First-principles data

* tetragonal MgZr₂Cu (P4mm, no. 99): r²SCAN g(EF) 0.48 per eV per atom
* orthorhombic YPu₃Te₄ (Cmmm, no. 65): r2SCAN+rVV10 g(EF) 0.84 per eV per atom